Calculated properties

| Compound | Symmetry | Method | Magnon bandwidth from energy mapping [meV] | Weiss constant from a fit to ordered spin states [K] | Mean-field Curie temperature from energy mapping [K] |
|---|---|---|---|---|---|
| KCrTe₂ | #166 | r2SCAN+rVV10 fit to orders | 106 | 405 | 405 |